Calculated properties

[r2SCAN] Y3AuO in Cmcm: elastic stiffness C44 = 36.3 GPa, elastic stiffness C55 = 56.1 GPa, elastic stiffness C66 = 48.8 GPa
[r2SCAN] CuCa2Si2 in C2/m: colour parameter L* = 72, CIELAB red-green coordinate a* = 0.00, CIELAB b* (+ yellow, − blue) = -3, C* (CIELAB color) = 3
[r2SCAN+U] Cr4Si4O13 in P-1: net magnetic moment μ = 0.0 μB/atom
[PBEsol+DMFT at 600 K with a fixed double counting] V2PdS6 in P-31m, double counting: fixed, bands: pbesol, kelvin: 600: magnetic-ion contribution to the states at the poorer edge of the DMFT gap (0 if there is no gap or a wide band sets it) = 0.00 %
[PET-OMAD-S+D3(BJ) (machine-learned potential)] Ga2AlInSb4 in I-4: V/N = 29 A^3/atom
[r2SCAN] Ag2LiPO4 in I-4: E_form = -1.7 eV/atom
[r2SCAN+U] MgMn2B2O6 in R-3: vibrational Helmholtz energy A_vib at 50 K = 92 meV/atom, vibrational Helmholtz energy A_vib at 100 K = 91 meV/atom, vibrational Helmholtz energy A_vib at 200 K = 84 meV/atom, vibrational Helmholtz energy A_vib at 298 K = 71 meV/atom, vibrational Helmholtz energy A_vib at 600 K = -1 meV/atom, vibrational Helmholtz energy A_vib at 1000 K = -148 meV/atom
[r2SCAN+U shifted to the HSE06 gap] ZnMnSiO5 in P-1: direct absorption onset at α = 1 μm⁻¹ = 3.38 eV, computed offset of the absorption onset above the band gap = 0.21 eV, direct absorption onset at α = 10 μm⁻¹ = 3.52 eV, 589 nm absorption coefficient due to k-conserving transitions = 0.00 per μm, η_max of an ideal 0.5 μm thick solar cell (direct transitions only) = 1.7 %
[r2SCAN] ScHf2Zr in R3m: unscreened Drude plasma energy = 3.63 eV, lowest principal unscreened plasma frequency = 2.98 eV, lowest plasmon frequency = 15.84 eV, plasmonic figure of merit −ε′/ε″ at 633 nm = 0.10, solar absorptivity of the opaque material = 40 %, VLT (10 nm film) = 25 %
[PBEsol+U] CdZnO2 in P4/mmm, +3.6% uniaxial strain along [001]: lowest q = 0 optical phonon frequency ν_opt (minus sign if imaginary) = -220.4 1/cm
[r2SCAN+rVV10] TiAl(101)/MnP-type NiGe(210) interface (remark: this method failed its lab check): ideal work of separation (W_sep) = 2.84 J/m², work of adhesion (limited to the metal's work of cohesion) = 2.84 J/m², contact angle θ = 67 deg
[HSE06 with spin–orbit coupling] ZrGaBiO5 in C2/c, mobile electrons: S (900 K, doping 1e+18 cm⁻³) = -738 μV/K, S (900 K, doping 1e+19 cm⁻³) = -540 μV/K, S (900 K, doping 1e+20 cm⁻³) = -342 μV/K, S (900 K, doping 1e+21 cm⁻³) = -150 μV/K